PBEsol run on SiSn [Cm] finished: unit cell volume = 427.3 Å³, number of formula units Z = 8, volume per atom = 26.71 Å³
PBE0 run on CsRb2F6 [C2/m] finished: unit cell volume (18 atoms) = 389.5 Å³
r2SCAN run on Mg4Cd2Te3S3 [P1, triclinic] finished: unit cell volume = 341.8 Å³, number of formula units Z = 1, volume per atom = 28.48 Å³
SCAN run on Ti [P6/mmm] finished: unit cell volume (3 atoms) = 50.69 Å³
MACE-MPA-0+D3(BJ) (machine-learned potential) run on AgInSnTeSe3 [P1, triclinic] finished: unit cell volume (Z = 1) = 202.9 Å³
r2SCAN run on Cd2HgS3 [I4/mmm, tetragonal] finished: unit cell volume (12 atoms) = 247.8 Å³
PBE run on NbW3CrN5 [P3m1, trigonal] finished: unit cell volume (10 atoms) = 100.6 Å³
PBEsol run on GdNdO2 [R-3m, rhombohedral] finished: unit cell volume (hexagonal axes, Z = 3) = 175.0 Å³
PBEsol run on CaPtAs2O8 [C2/m, monoclinic] finished: unit cell volume = 311.2 Å³, number of formula units Z = 2
PET-OMat-S (machine-learned potential) run on In3GaO6 [R3] finished: unit cell volume (hexagonal axes) = 372.3 Å³, number of formula units Z = 3
SevenNet-l3i5 (machine-learned potential) run on Rb3BrI2 [P-3m1, trigonal] finished: unit cell volume (6 atoms) = 296.8 Å³
MACE-MPA-0+D3(BJ) (machine-learned potential) run on β-sodium hydrogen sulfate finished: unit cell volume (Z = 4) = 333.5 Å³
r2SCAN run on Ag3Mo2O8 [P-1] finished: unit cell volume = 173.3 Å³, number of atoms in the cell = 13
r2SCAN run on Ba2AgN [R3m, rhombohedral] finished: unit cell volume (hexagonal axes, Z = 3) = 348.0 Å³
r2SCAN run on Mn3Nb8O16 [P-1] finished: unit cell volume = 339.7 Å³, number of atoms in the cell = 27
LDA run on Ba2SrCo3O6 [C2, monoclinic] finished: unit cell volume = 351.8 Å³, number of atoms in the cell = 24
r2SCAN run on argyrodite Li6PO5Cl finished: unit cell volume = 550.1 Å³, number of formula units Z = 4
r2SCAN run on U2Mo [Fmmm, orthorhombic] finished: unit cell volume (Z = 4) = 226.1 Å³
PBEsol run on TiPtSi2 [Cmcm] finished: unit cell volume = 242.7 Å³, number of atoms in the cell = 16
BEEF-vdW run on HfZr2VN4 [Pmmm, orthorhombic] (remark: doubtful) finished: unit cell volume = 91.07 Å³, number of formula units Z = 1
PBE run on YCd3In4 [P4/mmm, tetragonal] finished: unit cell volume (8 atoms) = 197.8 Å³, volume per atom = 24.73 Å³
MACE-MPA-0 (machine-learned potential) run on Sr4GaSi3 [Pmm2] finished: unit cell volume = 227.7 Å³, number of atoms in the cell = 8, volume per atom = 28.46 Å³
MACE-MPA-0 (machine-learned potential) run on TlCu2Br3 [Cmcm, orthorhombic] finished: unit cell volume (Z = 4) = 700.6 Å³, volume per atom = 29.19 Å³
r2SCAN run on KV3O7 [Pmmn, orthorhombic] finished: unit cell volume (Z = 2) = 319.7 Å³